| Crystal | Symmetry | System | Theory | Computed energy gap [eV] | experiment |
|---|---|---|---|---|---|
| plutonium selenide | R3̄m | - | DFT-r2SCAN | 0.0 | - |
| CrMoS₄ | P6̄m2 | - | DFT-HSE06 | 0.1 | - |
| double perovskite NaLa₂TaO₆ | - | - | DFT-HSE06 | 5.7 | - |
| 2H-tungsten(IV) telluride | - | - | DFT-HSE06 | 1.1 | WTe2 (1T'): band gap 0.06 eV (monolayer, film, epitaxial, approximate, spin-orbit gap, STS and ARPES) |
| Rb₂IF₇ | C2/c | - | DFT-HSE06 | 5.0 | - |
| NaCl-type barium monosulfide | - | using the r2SCAN-rVV10 relaxed structure | DD-r²SCANH with spin-orbit coupling | 3.8 | band gap 3.81 eV (NaCl type, single crystal, 2 K, indirect, X conduction band to Γ valence band) |
| Cd₃₁TeSe₂₄S₈ | Cm | - | HSEsol | 0.8 | - |
| Cu₇Si₂ | P3̄m1 | - | DFT-HSE06 | 0.0 | - |